Computed values

RuHfGe in Pnma; PET-OMat-S (machine-learned potential); unit cell volume: 200.2 Å³; number of formula units Z: 4
Pd₃AgTa₆ in Amm2; EAM (force field); unit-cell volume (Z = 2): 351.0 Å³
FeK₂H₇ in Imm2; r²SCAN; conventional cell volume (Z = 2): 267.0 Å³
Hf2NbN3 in Cmcm; GGA-PBEsol; unit-cell volume (24 atoms): 265.4 Å³
GaCo₂O₆ in P4₂/mnm; r²SCAN; cell volume: 163.3 Å³; number of formula units Z: 2; volume per atom: 9.070 Å³
InTaO₂ in R3̄m; HSE; cell volume (hexagonal axes): 176.1 Å³; number of formula units Z: 3
PbInRu in Imma; r²SCAN; cell volume V (Z = 4): 270.3 Å³
Zn₄ScBa in Pmmm; r²SCAN; volume of the unit cell (6 atoms): 130.2 Å³
Ir₂RuFe in I4/mmm; r²SCAN; volume of the conventional unit cell (8 atoms): 108.6 Å³
Co2Pt2NiRh2 in Pm; GGA-PBEsol; cell volume (14 atoms): 180.5 Å³
BVC₂ in P6₃mc; GGA-PBE; unit-cell volume: 72.11 Å³; number of atoms in the cell: 8
Mg₂CdS₂O in Cm; MACE-MPA-0 (machine-learned potential); volume of the unit cell (Z = 4): 479.5 Å³
PbZrN2 in I-42d; HSE; unit cell volume: 295.8 Å³; number of atoms in the cell: 16
InMgBa₂ in Fm3̄m; r²SCAN; cell volume V: 635.5 Å³; number of atoms in the cell: 16
PtMoO5 in Cmcm; r2SCAN+rVV10; volume of the conventional unit cell (Z = 4): 336.0 Å³; volume per atom: 12.00 Å³
CuCrO(AsO4) in C2/c; r2SCAN+U; cell volume: 358.1 Å³; number of atoms in the cell: 32; volume per atom: 11.19 Å³
Na2MnTeO6 in R3; r2SCAN+U; volume of the unit cell (hexagonal axes, Z = 3): 359.1 Å³
Al₄Cu in I4/mmm; PET-OMAD-S (machine-learned potential); conventional cell volume (10 atoms): 149.0 Å³
TaTiThBiO₈ in I4̄; HSE; unit cell volume (Z = 2): 315.4 Å³
Mo₂Zr₃HfSi₄ in Amm2; GGA-PBEsol; volume of the unit cell: 332.6 Å³; number of atoms in the cell: 20; volume per atom: 16.63 Å³
CuHf₂Ge in P4/mmm; N12; conventional cell volume: 67.30 Å³; number of atoms in the cell: 4
PdLiKO₂ in C2/m; HSE; unit cell volume (Z = 4): 324.3 Å³; volume per atom: 16.21 Å³
HgNaN₃O₆ in R3; MACE-MPA-0 (machine-learned potential); unit cell volume (hexagonal axes, 33 atoms): 539.5 Å³; volume per atom: 16.35 Å³
RhTiSb in P4/nmm; r2SCANh; unit cell volume: 104.9 Å³; number of atoms in the cell: 6